Computed values

formula  symmetry  method  result
ZnCa$_{5}$O$_{6}$  P2/m  DFT (r2SCAN)  unit cell volume 158.1 Å³; number of formula units Z 1
TaScO$_{4}$  I4$_{1}$md  hybrid DFT (HSE06)  unit cell volume (24 atoms) 284.9 Å³
Ir$_{2}$NiMo  I4/mmm  DFT (r2SCAN)  unit cell volume 109.1 Å³; number of formula units Z 2; volume per atom 13.64 Å³
Pt$_{2}$Sb  C2/m  DFT (r2SCAN)  unit cell volume (12 atoms) 221.0 Å³
La$_{2}$SrTe$_{3}$  C2/m  r²SCAN+rVV10  unit cell volume (Z = 4) 831.6 Å³
V$_{2}$TiHfO$_{8}$  Pm  DFT (PBE)  unit cell volume (12 atoms) 207.6 Å³
InAl$_{3}$BP$_{5}$  Cm  DFT (PBE)  unit cell volume 394.5 Å³; number of atoms in the cell 20
γ-InSe  R3m  HSE06+D3  unit cell volume (hexagonal axes) 361.1 Å³; number of atoms in the cell 12; volume per atom 30.09 Å³
Nb3SnC  Cmcm  DFT (r2SCAN)  unit cell volume 326.2 Å³; number of atoms in the cell 20
AgEuSeF  P4/nmm  DFT (r2SCAN)  unit cell volume 157.8 Å³; number of formula units Z 2
TbNdCs$_{2}$Te$_{4}$  P$\bar{3}$m1  r²SCAN+rVV10  unit cell volume 319.4 Å³; number of formula units Z 1
PdCuBi$_{2}$O$_{6}$  P2$_{1}$/c  r²SCAN+U  unit cell volume (Z = 2) 253.6 Å³
CuPt-ordered AlGaAs$_{2}$  R3m  DFT (r2SCAN)  unit cell volume (hexagonal axes) 273.8 Å³; number of formula units Z 3
AlBaP$_{2}$O$_{8}$  P$\bar{3}$m1  hybrid DFT (HSE06)  unit cell volume 163.4 Å³; number of formula units Z 1
PbS  Amm2  DFT (PBEsol)  unit cell volume (12 atoms) 346.5 Å³
TaVO5  Pm  MACE-MPA-0 (machine-learned potential)  unit cell volume 92.58 Å³; number of formula units Z 1